Calculated properties

When NaMgScI6 (P312, #149) is calculated with PBEsol, the cell volume is 324.9 Å³, the number of atoms in the cell is 9 and the volume per atom is 36.10 Å³.

When Li3Ni2 (R-3m, #166) is calculated with r2SCAN, the cell volume (hexagonal axes) is 185.5 Å³, the number of atoms in the cell is 15 and the volume per atom is 12.37 Å³.

We ran r2SCAN on Mg2YAs2 (P-3m1, #164) and found that its cell volume is 111.0 Å³, its number of atoms in the cell is 5 and its volume per atom is 22.19 Å³.

When Cs2KAu3Br6 (C2/m) is calculated with PBEsol, the cell volume is 1218 Å³, the number of formula units Z is 2 and the volume per atom is 50.76 Å³.

We ran r2SCAN on Ca3TeO6 (R-3) and found that its cell volume (hexagonal axes, Z = 6) is 841.2 Å³ and its volume per atom is 14.02 Å³.

When rhenium tetrachloride (Fdd2, #43) is calculated with r2SCAN+rVV10, the cell volume (40 atoms) is 907.6 Å³ and the volume per atom is 22.69 Å³.

When Mo2Ge (I4/mmm, #139) is calculated with BEEF-vdW, the cell volume (Z = 2) is 92.48 Å³.

We ran HSEsol on Cs2SnHgI6 (R-3, #148) and found that its cell volume (hexagonal axes, Z = 3) is 1290 Å³.

When YRh3Si2 (P6/mmm, #191) is calculated with r2SCAN, the cell volume is 95.16 Å³ and the number of formula units Z is 1.

When La4FeCuCo2Ge8 (Cm, #8) is calculated with PBEsol, the cell volume is 605.0 Å³ and the number of atoms in the cell is 32.

We ran PET-MAD-S 1.6 (machine-learned potential) on InGa3PBi3 (Pmm2, #25) and found that its cell volume (Z = 1) is 241.0 Å³.

We ran PBEsol on CsRbNiCl5 (Imm2, #44) and found that its cell volume is 479.1 Å³, its number of atoms in the cell is 16 and its volume per atom is 29.95 Å³.

We ran SevenNet-0 (machine-learned potential) on Na2OsRuF12 (C2) and found that its cell volume (32 atoms) is 501.2 Å³.

We ran SevenNet-0 (machine-learned potential) on MgSnZn2O4 (C2/m) and found that its cell volume is 194.4 Å³, its number of formula units Z is 2 and its volume per atom is 12.15 Å³.

We ran r2SCAN on CaIrAsO6 (P-31c, #163) and found that its cell volume (18 atoms) is 220.3 Å³.

We ran r2SCAN+rVV10 on FrKTe5 (Cm, #8) and found that its cell volume is 564.5 Å³ and its number of atoms in the cell is 14.

When Al6P2As3Sb (P3m1, #156) is calculated with GFN1-xTB (tight binding), the cell volume is 264.5 Å³ and the number of atoms in the cell is 12.

When Ta3GaB2 (P63/mmc) is calculated with r2SCAN, the cell volume (12 atoms) is 167.6 Å³.

We ran HSE06 on Y2Na2S2TeSe (Amm2, #38) and found that its cell volume is 400.7 Å³ and its number of formula units Z is 2.

We ran HSE06+D3(BJ) on Sn2S3Te (Pmn21, #31) and found that its cell volume is 290.8 Å³ and its number of atoms in the cell is 12.

When Rb4AuBr3 (Cmmm, #65) is calculated with vdW-DF-cx, the cell volume (16 atoms) is 656.5 Å³.

When TlFeSn2O6 (P4mm) is calculated with PBE+U, the cell volume is 149.2 Å³ and the number of atoms in the cell is 10.

We ran r2SCAN on HfNbO3N (P21, #4) and found that its cell volume is 134.5 Å³, its number of formula units Z is 2 and its volume per atom is 11.21 Å³.

When FeNb5O14 (C2/m, #12) is calculated with r2SCAN, the cell volume (Z = 8) is 2176 Å³ and the volume per atom is 13.60 Å³.

When FeNi2O4 (Fd-3m) is calculated with PBEsol (remark: doubtful), the cell volume is 514.0 Å³, the number of formula units Z is 8 and the volume per atom is 9.179 Å³.

We ran PBE on NaCuH2O2 (P-4m2, #115) and found that its cell volume (Z = 1) is 61.76 Å³.

When TaV2C3 (P-6m2, #187) is calculated with PBEsol, the cell volume is 118.4 Å³, the number of atoms in the cell is 12 and the volume per atom is 9.863 Å³.

We ran r2SCAN on Ca4IrO6 (R-3c, #167) and found that its cell volume (hexagonal axes) is 839.5 Å³ and its number of atoms in the cell is 66.

We ran r2SCAN on La3Al4 (Immm, #71) and found that its cell volume (Z = 2) is 394.7 Å³ and its volume per atom is 28.19 Å³.

We ran PBE on K2PtCl6-type rubidium hexachlorotellurate and found that its cell volume (36 atoms) is 1152 Å³.

We ran r2SCAN+U on TlNpSn2I8 (P2/m) and found that its cell volume (Z = 1) is 544.9 Å³.

We ran HSE06 on CeTeO5 (C2/c, #15) and found that its cell volume (Z = 4) is 390.3 Å³ and its volume per atom is 13.94 Å³.